Simulation summary

- Nb₂V₃Al (P6₃/mmc, hexagonal): r²SCAN spectral extent of optical hyperbolicity 0.00 eV, avg. Im ε_inter for λ from 800 to 2500 nm 53
- Ba₂LaPt₄Sn₃ (P4̄m2, tetragonal): r²SCAN spectral extent of optical hyperbolicity 0.00 eV, avg. Im ε_inter for λ from 800 to 2500 nm 28
- Pd₅PtAs (P4/mmm, tetragonal): r²SCAN spectral extent of optical hyperbolicity 0.00 eV, avg. Im ε_inter for λ from 800 to 2500 nm 45
- Sc₆MgTe₂ (P6̄2m, hexagonal): r²SCAN spectral extent of optical hyperbolicity 0.00 eV, avg. Im ε_inter for λ from 800 to 2500 nm 28
- ScHfTe₄ (P2/m, monoclinic): r2SCAN+rVV10 spectral extent of optical hyperbolicity 0.00 eV, avg. Im ε_inter for λ from 800 to 2500 nm 8.3
- YAu₂Sb (I4/mmm, tetragonal): r²SCAN spectral extent of optical hyperbolicity 0.00 eV, avg. Im ε_inter for λ from 800 to 2500 nm 26
- Y₂Pt₄Al₃Sn (P4̄m2, tetragonal): r²SCAN spectral extent of optical hyperbolicity 0.00 eV, avg. Im ε_inter for λ from 800 to 2500 nm 46
- Sr2Pt2Zn15 (R-3m): r²SCAN spectral extent of optical hyperbolicity 0.00 eV, avg. Im ε_inter for λ from 800 to 2500 nm 69
- Mg₆Ir₂Pt (P3̄m1, trigonal): r²SCAN spectral extent of optical hyperbolicity 0.00 eV, avg. Im ε_inter for λ from 800 to 2500 nm 35
- Hf2NbZn (P4/mmm): r²SCAN spectral extent of optical hyperbolicity 0.00 eV, avg. Im ε_inter for λ from 800 to 2500 nm 44
- Pr₂Pd₃Ge₅ (Ibam, orthorhombic): r²SCAN spectral extent of optical hyperbolicity 0.00 eV, avg. Im ε_inter for λ from 800 to 2500 nm 42
- CaIn₆Sn₅ (Immm, orthorhombic): r²SCAN spectral extent of optical hyperbolicity 0.00 eV, avg. Im ε_inter for λ from 800 to 2500 nm 88